DFT results

When amorphous In–Ge–Se (6 at.% In, 23 at.% Ge and 71 at.% Se) is calculated with r2SCAN+rVV10 (remark: a learned potential made the glass), the phonon entropy S$_{ph}$ (T = 300 K) is 4.90 k_B per atom and the energy of zero-point motion is 27.6 meV atom⁻¹.